First-principles data

At the r2SCAN meta-GGA level, Cr2Rb3S6Sc in #12 shows a hole eff. mass (17° from a) of 2.0 m0, a hole mass along the b-axis of 3.5 m0 and a hole effective mass at 17 degrees from the direction perpendicular to the ab plane of 6.8 m0.